Crystal, Symmetry, Theory, Result, observed
strontium indium rhenium oxide Sr2InReO6, P2_1/c, r2SCAN shifted to the HSE06 gap, refractive index at 589 nm for light polarized nearly perpendicular to the ab plane 0.82; refractive index n_b at 589 nm 0.87; index of refraction at 9° to the a-axis for a wavelength of 589 nm 1.42, -
AgGaGeO4, I-4, r2SCAN shifted to the HSE06 gap, refractive index for 589 nm light polarised normal to the c axis 1.81; refractive index for 589 nm light polarised parallel to the c-axis 1.78, -
rubidium gallium telluride RbGaTe2, I4/mcm, r2SCAN+rVV10 shifted to the HSE06 gap, refractive index for 589 nm light polarised normal to the c axis 2.73; refractive index for 589 nm light polarised parallel to the c-axis 3.07, -
cesium protactinium uranium sulfide Cs2PaU2S6, C2/m, r2SCAN+rVV10 shifted to the HSE06 gap, refractive index n_b at 589 nm 1.83; index of refraction at 6° to the a-axis for a wavelength of 589 nm 1.91; refractive index at 589 nm for light polarized nearly perpendicular to the ab plane 2.23, -
As2 O4 Zn1, P4_2/mbc, r2SCAN shifted to the HSE06 gap, refractive index for 589 nm light polarised normal to the c axis 1.96; refractive index for 589 nm light polarised parallel to the c-axis 2.07, "As2 O4 Zn1 (leiteite, P21/c): refractive index = 1.98 (single crystal, at 589 nm, greatest principal value), refractive index = 1.87 (single crystal, at 589 nm, least principal value)"
Hg1 Li2 Si1 Te4, I-42m, r2SCAN+rVV10 shifted to the HSE06 gap, refractive index for 589 nm light polarised normal to the c axis 3.40; refractive index for 589 nm light polarised parallel to the c-axis 3.06, -
rubidium niobium arsenide Rb7NbAs4, Pmn2_1, r2SCAN+rVV10 shifted to the HSE06 gap, refractive index along the a axis at 589 nm 3.15; refractive index n_b at 589 nm 3.64; refractive index for 589 nm light polarised parallel to the c-axis 2.95, -
C4H12N2O13Si6, C2/c, r2SCAN+rVV10 shifted to the HSE06 gap, index of refraction at 16° to the a-axis for a wavelength of 589 nm 1.55; n(589 nm) at 16° from c 1.56; refractive index n_b at 589 nm 1.57, -
Rb4 S4 Si1, P4_2/nmc, r2SCAN+rVV10 shifted to the HSE06 gap, refractive index for 589 nm light polarised normal to the c axis 1.91; refractive index for 589 nm light polarised parallel to the c-axis 1.90, -
cesium copper vanadium chloride CsCuVCl6, C2, r2SCAN+U+rVV10 shifted to the HSE06 gap, n(589 nm) at 34° from c 1.72; index of refraction at 38° to the a-axis for a wavelength of 589 nm 1.88; refractive index n_b at 589 nm 1.90, -
cesium cerium erbium selenide Cs3CeEr3Se8, R-3m, r2SCAN+rVV10 shifted to the HSE06 gap, refractive index for 589 nm light polarised normal to the c axis 2.64; refractive index for 589 nm light polarised parallel to the c-axis 2.29, -
Mg4 O12 Sb2 Zn3, C2/c, r2SCAN shifted to the HSE06 gap, n(589 nm) at 34° from c 1.84; refractive index n_b at 589 nm 1.86; index of refraction at 52° to the a-axis for a wavelength of 589 nm 1.87, -